Calculated properties

r2SCAN gives the (010) surface plane of Ag$_{2}$PdN$_{4}$O$_{8}$ in P2$_{1}$/c (Ag-terminated, with O (out of NO$_{2}$), O, NO (out of NO$_{2}$), N, O and Pd beneath, from the bulk band edges) a surface electron affinity of 3.0 eV.